At the r²SCAN+rVV10 level, LiYCdCl6 [P-31c] shows a mean Bader basin volume (Li) of 4.0 Å³, a mean Bader basin volume (Y) of 13.8 Å³, a mean Bader basin volume (Cd) of 15.6 Å³ and a mean Bader basin volume (Cl) of 30.7 Å³.

At the r²SCAN+rVV10 shifted to the HSE06 gap level, AuAsO2 [C2] shows a refractive index at long wavelengths of 2.30, an electronic permittivity of 5.27, a refractive index at 589 nm of 2.55, a birefringence at long wavelengths of 0.539, a birefringence at 589 nm of 0.998 and an onset of direct absorption at 1 per μm of 2.33 eV.

At the r2SCAN level, intermetallic V7Sn [I4/mmm] shows a states at the Fermi level per eV per atom of its element (V 3d) of 0.99, a states at the Fermi level per eV per atom of its element (Sn 5s) of 0.020 and a states at the Fermi level per eV per atom of its element (Sn 5p) of 0.081.

At the r2SCAN level, Y2ScRh5B2 (yttrium scandium rhodium boride) [P4/mbm] shows a formation energy of -0.89 eV per atom.